Calculated properties

1. MoIrZn$_2$ (P4mm, No. 99): r²SCAN volume 14 Å³/atom